Simulation summary

| Crystal | Theory | Result |
|---|---|---|
| RuO₂ (100) on a cubic ZrO₂ (111) substrate | r²SCAN+rVV10 | minimum interfacial distance 1.90 Å; interface dipole barrier 0.09 eV |
| MgF₂ (110) on a Si (111) substrate, coincidence cell 3 | r²SCAN+rVV10 | minimum interfacial distance 1.87 Å |
| CuSe₂ (010) on a cubic ZnS (100) substrate | r²SCAN+rVV10 | minimum interfacial distance 2.54 Å; interface dipole barrier -0.49 eV |
| P4/mmm NbRu(101) on F-43m BAs(100) | r²SCAN+rVV10 | minimum interfacial distance 2.09 Å |
| TaAs₂ (201̄) on a BeO (101̄0) substrate | r²SCAN+rVV10 | minimum interfacial distance 2.47 Å; interface dipole barrier 0.30 eV |
| CuAl₂ (110) on a NiF₂ (101) substrate | r²SCAN+rVV10 | minimum interfacial distance 1.83 Å; interface dipole barrier -0.82 eV |
| Ni₃S₂ (101̄1) on a Pr₂O₂S (011̄1) substrate | r²SCAN+rVV10 | minimum interfacial distance 1.98 Å; interface dipole barrier 1.33 eV |
| Fm-3m Cu(111) on Fm-3m BaF2(110), fit 3 | r²SCAN+rVV10 | minimum interfacial distance 2.32 Å; interface dipole barrier 1.96 eV |
| P63/mmc Re(10-10) on Amm2 BaTiO3(100) | r²SCAN+rVV10 | minimum interfacial distance 2.03 Å; interface dipole barrier 0.402 eV |
| Y₄C₅ (010) on a SrS (100) substrate | r²SCAN+rVV10 | minimum interfacial distance 2.61 Å; interface dipole barrier 0.0774 eV |
| NdTe (100) on an In₆WO₁₂ (112̄0) substrate | r²SCAN+rVV10 | minimum interfacial distance 2.22 Å; interface dipole barrier 0.20 eV |
| I41md TaP(001) on I-43d Sc4C3(100) | r²SCAN+rVV10 | minimum interfacial distance 1.93 Å |
| GaP (110) on a V₂MoO₈ (010) substrate | r²SCAN+rVV10 | minimum interfacial distance 1.63 Å |
| Im-3m Fe(110) on P31c Si3N4(10-10) | r²SCAN+rVV10 | minimum interfacial distance 1.96 Å; interface dipole barrier -0.91 eV |
| LaS (100) on a SrSi₆N₈ (100) substrate | r²SCAN+rVV10 | minimum interfacial distance 2.26 Å; interface dipole barrier -2.58 eV |
| I41md TaAs(001) on Pm-3m MgAg(100), fit 2 | r²SCAN+rVV10 | minimum interfacial distance 2.67 Å; work function difference (TaAs minus MgAg) 0.219 eV |